Calculated properties

| formula | space group | system | functional | remark | result |
|---|---|---|---|---|---|
| Pbca PdSe2(001) on R-3m CuGaO2(01-12) | - | - | r2SCAN+rVV10 | - | work of separation 0.579 J m-2; shortest interfacial contact distance 2.70 Å; interfacial dipole -0.0290 eV |
| Nb4InAlC2 | P-6m2 | - | r2SCAN meta-GGA | - | reflectance (λ = 450 nm) 48 %; reflectance (λ = 550 nm) 46 %; reflectance (λ = 633 nm) 43 %; reflectance (λ = 650 nm) 44 % |
| Ga2TeSe | P-6m2 | -1.2% uniaxial strain along [11-20] | PET-OMAD-S+D3(BJ) (machine-learned potential) | - | volume per atom 25.1 Å3/atom |
| LaNiAs2 | P4/nmm | - | r2SCAN meta-GGA | - | hyperbolic spectral bandwidth Δ(ħω) 0.00 eV; mean imaginary part of the interband dielectric function from 800 to 2500 nm 31 |
| MgInMoO4 | Imma | - | r2SCAN+U | - | zz component of the Mg electric-field-gradient tensor in its principal axis system -0.35 ×10²¹ V/m²; EFG asymmetry parameter η at the Mg site 0.22; size of the Mg NMR quadrupolar coupling CQ 1.67 MHz; frequency of the uppermost Mg NQR line 0.495 MHz; zz component of the In electric-field-gradient tensor in its principal axis system -2.69 ×10²¹ V/m²; EFG asymmetry parameter η at the In site 0.34 |
| Mg2TiSiN4 | Pmn21 | at 600 K | r2SCAN meta-GGA | - | lattice contribution to the thermal conductivity parallel to a 23 W/m-K; b-direction phonon thermal conductivity kph 18 W/m-K; phonon thermal conductivity parallel to c 24 W/m-K |
| Cu2C4N2H3SCl | P-1 | - | r2SCAN+rVV10 and r2SCAN | - | wavenumber ν̃ of the most intense IR line 1387 1/cm; intensity of the strongest IR band 676 km/mol; total intensity of the IR-active modes 1754 km/mol; highest longitudinal-optic (LO) polar mode frequency 3187 1/cm |
| TmCo2Ga3 | Cmcm | - | r2SCAN, with independent particles | - | 193 nm k value of the film 2.37; film refractive index at 193 nm 1.64; absorber thickness for OD = 3 at λ = 193 nm 45 nm |
| Ra3In2O6 | I4/mmm | - | r2SCAN meta-GGA | - | zz component of the In electric-field-gradient tensor in its principal axis system 3.30 ×10²¹ V/m²; EFG asymmetry parameter η at the In site 0.00; size of the In NMR quadrupolar coupling CQ 61.6 MHz; frequency of the uppermost In NQR line 10.3 MHz |
| monoclinic LaTaO4 | - | substitutional Mg impurity at the La site | HSE06 hybrid DFT | - | double donor level (2+/1+) above Ev 0.84 eV; double donor level (2+/1+) below Ec 4.19 eV; transition level (1+/1-) above Ev 1.09 eV; transition level (1+/1-) below Ec 3.93 eV |
| Ba2BiInS5 | Cmc21 | - | r2SCAN+rVV10 | - | hole effective mass along a 0.72 m_0; m*h,∥c 0.90 m_0; m*h,b 2.3 m_0 |
| Ca4BiAsI2 | P2/m | - | r2SCAN+rVV10 | - | electron effective mass along an axis tilted 10 degrees from [10−1] 0.43 m_0; electron m* (∥ b) 0.49 m_0; electron effective mass along an axis tilted 10 degrees from [101] 0.52 m_0 |
| rutile SnO2 | P42/mnm | O vacancy defect next to a H interstitial | HSE06 hybrid DFT | the atom fills the vacancy; shallow levels aren't counted | most negative thermodynamically stable charge state 1 e |
| HfZrSe2Te2 | P-3m1 | -1% biaxial strain in the (0001) plane | HSE06+D3(BJ) | - | volume per atom 25.3 Å3/atom |
| L21 NdAu2In | - | - | r2SCAN meta-GGA | - | n(Nd 5d) per atom summed over filled states 2.4; neodymium 5d band centre (filled states only, Fermi level at zero) -2.85 eV; n(Au 5d) per atom summed over filled states 9.6; gold 5d band centre (filled states only, Fermi level at zero) -4.61 eV; n(In 5s) per atom summed over filled states 1.3; indium 5s band centre (filled states only, Fermi level at zero) -5.62 eV |
| Sr4Th3UN8 | R-3m | - | r2SCAN meta-GGA | - | zz component of the Th electric-field-gradient tensor in its principal axis system 46.9 ×10²¹ V/m²; EFG asymmetry parameter η at the Th site 0.19; size of the Th NMR quadrupolar coupling CQ 3528 MHz; frequency of the uppermost Th NQR line 1050 MHz |